Crystal & Symmetry & Case & Functional & Remark & Result \\
\hline
Zr₂Ir₃Cd₂ intermetallic & R3̄m, rhombohedral & - & PET-OMat-S (machine-learned potential) & - & volume 19.3 A^3/atom \\
AuPS₄ & P1̄, triclinic & - & HSE06 with spin–orbit coupling & - & intrinsic carrier concentration at 900 K 1.3e+15 cm^-3 \\
Y2Ir2In & Immm & - & PBEsol & - & lowest zone-centre optic mode frequency (negative when imaginary) 83.63 cm⁻¹; EPC constant λ 0.579; electron mean free path at room temperature 3.952 nm \\
Sc₂Ni₃Ge₅ (scandium nickel germanide) & Cmc2₁, orthorhombic & - & r2SCAN & - & B_0 121 GPa \\
Co₃GaGe₂ (cobalt gallium germanide) & P6/mmm, hexagonal & neutral Ge vacancy defect, 36-atom cell, μ_i = μ_i(pure element) & PBEsol & - & energy of formation 3.22 eV \\
Cu₄La₂Ge₃As & P4mm, tetragonal & - & r2SCAN & - & Re ε_r at 633 nm wavelength 5.4; imaginary part of the dielectric function at 633 nm 17 \\
C₄H₁₃GaN₂ & P1̄, triclinic & - & r2SCAN+rVV10 & - & Bader volume averaged over N sites 11.1 Å^3; Bader volume averaged over H sites 7.1 Å^3; Bader volume averaged over Ga sites 12.1 Å^3; Bader volume averaged over C sites 11.2 Å^3 \\
ordered BaSn₀.₅Ge₀.₅O₃ & P2₁/c, monoclinic & - & r2SCAN & - & theoretical minimum direct energy gap 3.90 eV \\
KLi2Np3S8 & R3m & - & HSE06 & - & theoretical minimum direct energy gap 1.37 eV \\
monoclinic HfO2 & P21/c & Mg on Hf's site next to Si on Hf's site & r2SCAN & the host may rearrange around Mg_Hf–Si_Hf(0) & (0/2-) transition level above the valence band 0.82 eV \\
barium magnesium fluoride & Cmc2₁, orthorhombic & Mg self-interstitial & r2SCAN with HSE06 band edges & further charges may be stable & number of unpaired electrons (q = +2) 0.00; number of unpaired electrons (q = +1) 1; number of unpaired electrons (q = 0) 0.00 \\
Sr₂Pt₄Zn₃Sb (strontium platinum zinc antimonide) & P4̄m2, tetragonal & - & r2SCAN & - & E_form -0.77 eV atom⁻¹ \\